DFT results

With r2SCAN, we obtain for Sc2IrGa3 [No. 194] an imaginary part of the dielectric constant due to interband transitions at 0.5 eV of 8.6, an imaginary part of the dielectric constant due to interband transitions at 0.75 eV of 35, an imaginary part of the dielectric constant due to interband transitions at 1 eV of 37, an imaginary part of the dielectric constant due to interband transitions at 1.25 eV of 30, an imaginary part of the dielectric constant due to interband transitions at 1.5 eV of 24 and an imaginary part of the dielectric constant due to interband transitions at 2 eV of 21.